First-principles data

[r2SCAN+rVV10] Ba5Bi2OSe in P4/mmm: energy above hull = 53 meV/atom, cohesive energy = 4.24 eV/atom, density = 5.91 g/cm³, formation energy with spin-orbit coupling = -1.813 eV/atom
[r2SCAN+U] Cr(PO4)F in C2/c: energy above hull = 45 meV/atom, density = 3.37 g/cm³
[r2SCAN+U] Rb2TlNiF6 in R-3: energy above hull = 56 meV/atom, density = 5.39 g/cm³, formation energy with spin-orbit coupling = -2.476 eV/atom
[r2SCAN+U] Ni4Ta2O9 in P-3c1: energy above hull = 17 meV/atom, density = 7.73 g/cm³, formation energy with spin-orbit coupling = -2.151 eV/atom
[r2SCAN+rVV10] RbKHg2Br6 in R3: energy above hull = 47 meV/atom, cohesive energy = 2.31 eV/atom, density = 5.14 g/cm³, formation energy with spin-orbit coupling = -1.094 eV/atom
[r²SCAN] Np(OH)2Cl in P21/m: energy above hull = 0.0 meV/atom, cohesive energy = 4.83 eV/atom, density = 6.60 g/cm³, formation energy with spin-orbit coupling = -2.116 eV/atom
[r2SCAN+U] NaBaUO4 in I4mm: energy above hull = 77 meV/atom, density = 6.20 g/cm³
[r2SCAN+U+rVV10] Co(H3PO4)2(H2PO4)2 in P-1: energy above hull = 0.0 meV/atom, density = 2.57 g/cm³
[r2SCAN+rVV10] BaAu2SnSeS3 in P1: energy above hull = 32 meV/atom, cohesive energy = 4.00 eV/atom, density = 6.42 g/cm³, formation energy with spin-orbit coupling = -0.836 eV/atom
[r²SCAN] Ba2PaIrO6 in Fm-3m: energy above hull = 12 meV/atom, cohesive energy = 6.34 eV/atom, density = 8.80 g/cm³, formation energy with spin-orbit coupling = -2.895 eV/atom
[r²SCAN] HfH2S in R3m: energy above hull = 0.0 meV/atom, cohesive energy = 4.50 eV/atom, density = 8.06 g/cm³, formation energy with spin-orbit coupling = -0.996 eV/atom
[r²SCAN] SnTaNbO6 in P-31c: energy above hull = 96 meV/atom, cohesive energy = 6.42 eV/atom, density = 6.44 g/cm³, formation energy with spin-orbit coupling = -2.564 eV/atom
[r²SCAN] Tl4TeO5 in P-1: energy above hull = 34 meV/atom, cohesive energy = 3.40 eV/atom, density = 9.09 g/cm³, formation energy with spin-orbit coupling = -0.852 eV/atom
[r²SCAN] Yb3O4Br in Cmcm: energy above hull = 20 meV/atom, cohesive energy = 5.56 eV/atom, density = 8.41 g/cm³, formation energy with spin-orbit coupling = -3.258 eV/atom [expt.: Yb3O4Br (phase not stated): density 8.367 g/cm³]
[r2SCAN+rVV10] AgP3S6 in P2/c: energy above hull = 44 meV/atom, cohesive energy = 3.42 eV/atom, density = 3.02 g/cm³
[r2SCAN+rVV10] CsZnSnBr5 in C2/c: energy above hull = 56 meV/atom, cohesive energy = 2.85 eV/atom, density = 4.06 g/cm³, formation energy with spin-orbit coupling = -1.180 eV/atom
[r2SCAN+rVV10] C12H11NO3S2 in P21: energy above hull = 282 meV/atom, cohesive energy = 4.88 eV/atom, density = 1.47 g/cm³
[r2SCAN+rVV10] C9H14O6 in P21: energy above hull = 189 meV/atom, cohesive energy = 4.61 eV/atom, density = 1.62 g/cm³
[r²SCAN] RbCdF3 in R-3c: energy above hull = 0.0 meV/atom, cohesive energy = 3.60 eV/atom, density = 4.94 g/cm³ [expt.: RbCdF3 (perovskite (cubic), Pm-3m): density 4.971 g/cm³ (298 K, X-ray)]
[r2SCAN+rVV10] Tl2ZrI8 in C2/m: energy above hull = 81 meV/atom, cohesive energy = 2.72 eV/atom, density = 5.37 g/cm³, formation energy with spin-orbit coupling = -0.663 eV/atom
[r2SCAN+rVV10] FrBaAsSe4 in P21/m: energy above hull = 0.0 meV/atom, density = 5.21 g/cm³, formation energy with spin-orbit coupling = -1.156 eV/atom
[r²SCAN] Na3AsF6 in P21/c: energy above hull = 69 meV/atom, cohesive energy = 3.76 eV/atom, density = 3.26 g/cm³
[r2SCAN+rVV10] AgHgCl4 in P21/c: energy above hull = 25 meV/atom, cohesive energy = 2.21 eV/atom, density = 4.91 g/cm³, formation energy with spin-orbit coupling = -0.682 eV/atom
[r²SCAN] InPuF6 in Fm-3m: energy above hull = 97 meV/atom, cohesive energy = 4.77 eV/atom, density = 4.72 g/cm³